First-principles data

Q: What does r2SCAN meta-GGA give for Nb1 O2 [P21/c, monoclinic] (at 600 K)?
A: The cubic anharmonicity of the forces at classical thermal amplitudes as a percentage of the harmonic term is 23, the four-phonon percentage of the total scattering rate of heat-carrying phonons is 7 and the tunnelling contribution as a percentage of thermal conductivity is 15.

Q: What does r2SCAN meta-GGA give for Ag1 Nd3 S7 Si1 [P63, hexagonal] (at 300 K)?
A: The cubic anharmonicity of the forces at classical thermal amplitudes as a percentage of the harmonic term is 17, the four-phonon percentage of the total scattering rate of heat-carrying phonons is 7 and the tunnelling contribution as a percentage of thermal conductivity is 9.

Task: estimate the r2SCAN meta-GGA result for As1 F1 Mn1 Sr1 [P4/nmm, tetragonal] (at 300 K).
Answer: cubic anharmonicity of the forces at classical thermal amplitudes as a percentage of the harmonic term 20, four-phonon percentage of the total scattering rate of heat-carrying phonons 7 and tunnelling contribution as a percentage of thermal conductivity 2

Q: What does r²SCAN+rVV10 give for Ba8Te4Se3S [R-3m] (at 600 K)?
A: The cubic anharmonicity of the forces at classical thermal amplitudes as a percentage of the harmonic term is 28 and the four-phonon percentage of the total scattering rate of heat-carrying phonons is 16.

Task: estimate the r²SCAN+U result for Mg3 Mn1 O4 [Pmmm, orthorhombic] (at 300 K).
Answer: cubic anharmonicity of the forces at classical thermal amplitudes as a percentage of the harmonic term 14, four-phonon percentage of the total scattering rate of heat-carrying phonons 7 and tunnelling contribution as a percentage of thermal conductivity 2

Task: estimate the r2SCAN meta-GGA result for Al2 Ca5 N8 Si2 [Pbcn, orthorhombic] (at 300 K).
Answer: cubic anharmonicity of the forces at classical thermal amplitudes as a percentage of the harmonic term 14, four-phonon percentage of the total scattering rate of heat-carrying phonons 11 and tunnelling contribution as a percentage of thermal conductivity 17

Q: What does r2SCAN meta-GGA give for Ge1 Li2 O4 Zn1 [Pmn21, orthorhombic] (at 300 K)?
A: The cubic anharmonicity of the forces at classical thermal amplitudes as a percentage of the harmonic term is 18, the four-phonon percentage of the total scattering rate of heat-carrying phonons is 5 and the tunnelling contribution as a percentage of thermal conductivity is 1.

Task: estimate the r2SCAN meta-GGA result for Al1 Ba1 F5 [P212121, orthorhombic] (at 300 K).
Answer: cubic anharmonicity of the forces at classical thermal amplitudes as a percentage of the harmonic term 16, four-phonon percentage of the total scattering rate of heat-carrying phonons 9 and tunnelling contribution as a percentage of thermal conductivity 19

Q: What does r²SCAN+U give for Fe1 Ni1 O12 Ta4 [Cmmm, orthorhombic] (at 300 K)?
A: The cubic anharmonicity of the forces at classical thermal amplitudes as a percentage of the harmonic term is 14, the four-phonon percentage of the total scattering rate of heat-carrying phonons is 14 and the tunnelling contribution as a percentage of thermal conductivity is 10.

Task: estimate the r2SCAN meta-GGA result for C3 Mg2 [C2/m, monoclinic] (at 600 K).
Answer: cubic anharmonicity of the forces at classical thermal amplitudes as a percentage of the harmonic term 23, four-phonon percentage of the total scattering rate of heat-carrying phonons 18 and tunnelling contribution as a percentage of thermal conductivity 8

Task: estimate the r²SCAN+rVV10 result for Ga2 Te5 [C2/m, monoclinic] (at 600 K).
Answer: cubic anharmonicity of the forces at classical thermal amplitudes as a percentage of the harmonic term 27, four-phonon percentage of the total scattering rate of heat-carrying phonons 16 and tunnelling contribution as a percentage of thermal conductivity 7

Task: estimate the r²SCAN+rVV10 result for Ba1 S3 Sn2 [P21/m, monoclinic] (at 300 K).
Answer: cubic anharmonicity of the forces at classical thermal amplitudes as a percentage of the harmonic term 22, four-phonon percentage of the total scattering rate of heat-carrying phonons 11 and tunnelling contribution as a percentage of thermal conductivity 23

Q: What does r2SCAN meta-GGA give for In2 O4 Sr1 [Fd-3m, cubic] (at 600 K)?
A: The cubic anharmonicity of the forces at classical thermal amplitudes as a percentage of the harmonic term is 24, the four-phonon percentage of the total scattering rate of heat-carrying phonons is 8 and the tunnelling contribution as a percentage of thermal conductivity is 14.

Q: What does r²SCAN+rVV10 give for AgInTeS [Cc] (at 300 K)?
A: The cubic anharmonicity of the forces at classical thermal amplitudes as a percentage of the harmonic term is 23, the four-phonon percentage of the total scattering rate of heat-carrying phonons is 27 and the tunnelling contribution as a percentage of thermal conductivity is 9.

Q: What does r2SCAN meta-GGA give for Y2Ru2O7 [Fd-3m] (at 600 K)?
A: The cubic anharmonicity of the forces at classical thermal amplitudes as a percentage of the harmonic term is 19, the four-phonon percentage of the total scattering rate of heat-carrying phonons is 10 and the tunnelling contribution as a percentage of thermal conductivity is 17.

Q: What does r²SCAN+rVV10 give for BaSrTeSe [R3m] (at 300 K)?
A: The cubic anharmonicity of the forces at classical thermal amplitudes as a percentage of the harmonic term is 19, the four-phonon percentage of the total scattering rate of heat-carrying phonons is 13 and the tunnelling contribution as a percentage of thermal conductivity is 1.

Task: estimate the r²SCAN+rVV10 result for Se2 Te1 Zn3 [Cc, monoclinic] (at 300 K).
Answer: cubic anharmonicity of the forces at classical thermal amplitudes as a percentage of the harmonic term 21, four-phonon percentage of the total scattering rate of heat-carrying phonons 15 and tunnelling contribution as a percentage of thermal conductivity 2

Task: estimate the r²SCAN+U result for Mn1 O6 Y2 Zn1 [P21/c, monoclinic] (at 600 K).
Answer: cubic anharmonicity of the forces at classical thermal amplitudes as a percentage of the harmonic term 20, four-phonon percentage of the total scattering rate of heat-carrying phonons 12 and tunnelling contribution as a percentage of thermal conductivity 26

Q: What does r2SCAN meta-GGA give for Mg1 N5 O2 P3 Sr1 [P21/c, monoclinic] (at 300 K)?
A: The cubic anharmonicity of the forces at classical thermal amplitudes as a percentage of the harmonic term is 12, the four-phonon percentage of the total scattering rate of heat-carrying phonons is 7 and the tunnelling contribution as a percentage of thermal conductivity is 15.

Q: What does r2SCAN meta-GGA give for Bi1 F7 Sr1 [P21/m, monoclinic] (at 300 K)?
A: The cubic anharmonicity of the forces at classical thermal amplitudes as a percentage of the harmonic term is 17, the four-phonon percentage of the total scattering rate of heat-carrying phonons is 24 and the tunnelling contribution as a percentage of thermal conductivity is 40.

Task: estimate the r2SCAN meta-GGA result for K1 S4 Si1 Y1 [P21, monoclinic] (at 300 K).
Answer: cubic anharmonicity of the forces at classical thermal amplitudes as a percentage of the harmonic term 17, four-phonon percentage of the total scattering rate of heat-carrying phonons 11 and tunnelling contribution as a percentage of thermal conductivity 13

Q: What does r²SCAN+U give for Cr1 F5 Rb2 [Pnma, orthorhombic] (at 300 K)?
A: The cubic anharmonicity of the forces at classical thermal amplitudes as a percentage of the harmonic term is 22, the four-phonon percentage of the total scattering rate of heat-carrying phonons is 16 and the tunnelling contribution as a percentage of thermal conductivity is 29.

Task: estimate the r²SCAN+U+rVV10 result for MnSn2(BO3)2 [C2/m] (at 300 K).
Answer: cubic anharmonicity of the forces at classical thermal amplitudes as a percentage of the harmonic term 15, four-phonon percentage of the total scattering rate of heat-carrying phonons 7 and tunnelling contribution as a percentage of thermal conductivity 6

Q: What does r²SCAN+rVV10 give for N1 Sb1 Sr2 Zn1 [P21/m, monoclinic] (at 300 K)?
A: The cubic anharmonicity of the forces at classical thermal amplitudes as a percentage of the harmonic term is 19, the four-phonon percentage of the total scattering rate of heat-carrying phonons is 8 and the tunnelling contribution as a percentage of thermal conductivity is 4.

Task: estimate the r2SCAN meta-GGA result for Ba4 O10 Sn3 [I4/mmm, tetragonal] (at 300 K).
Answer: cubic anharmonicity of the forces at classical thermal amplitudes as a percentage of the harmonic term 16, four-phonon percentage of the total scattering rate of heat-carrying phonons 9 and tunnelling contribution as a percentage of thermal conductivity 8

Task: estimate the r2SCAN meta-GGA result for Cs2 H4 Mg1 [I4/mmm, tetragonal] (at 300 K).
Answer: cubic anharmonicity of the forces at classical thermal amplitudes as a percentage of the harmonic term 24, four-phonon percentage of the total scattering rate of heat-carrying phonons 9 and tunnelling contribution as a percentage of thermal conductivity 4

Q: What does r2SCAN meta-GGA give for O1 S2 Y2 [P21/c, monoclinic] (at 300 K)?
A: The cubic anharmonicity of the forces at classical thermal amplitudes as a percentage of the harmonic term is 15, the four-phonon percentage of the total scattering rate of heat-carrying phonons is 4 and the tunnelling contribution as a percentage of thermal conductivity is 8.

Q: What does r²SCAN+U give for Ge1 O4 V1 [Cmmm, orthorhombic] (at 300 K)?
A: The cubic anharmonicity of the forces at classical thermal amplitudes as a percentage of the harmonic term is 12, the four-phonon percentage of the total scattering rate of heat-carrying phonons is 4 and the tunnelling contribution as a percentage of thermal conductivity is 1.

Task: estimate the r2SCAN meta-GGA result for I1 O6 Ra1 Tl1 [P312, trigonal] (at 300 K).
Answer: cubic anharmonicity of the forces at classical thermal amplitudes as a percentage of the harmonic term 14, four-phonon percentage of the total scattering rate of heat-carrying phonons 14 and tunnelling contribution as a percentage of thermal conductivity 8

Q: What does r2SCAN meta-GGA give for ordered Ga0.25Al0.75N [Cm, monoclinic] (at 600 K)?
A: The cubic anharmonicity of the forces at classical thermal amplitudes as a percentage of the harmonic term is 18, the four-phonon percentage of the total scattering rate of heat-carrying phonons is 5 and the tunnelling contribution as a percentage of thermal conductivity is 0.00.

Q: What does r²SCAN+U give for FeVMoO7 [P-1] (at 300 K)?
A: The cubic anharmonicity of the forces at classical thermal amplitudes as a percentage of the harmonic term is 15.

Task: estimate the r2SCAN meta-GGA result for HfF4 [P21/c] (at 600 K).
Answer: cubic anharmonicity of the forces at classical thermal amplitudes as a percentage of the harmonic term 21, four-phonon percentage of the total scattering rate of heat-carrying phonons 9 and tunnelling contribution as a percentage of thermal conductivity 25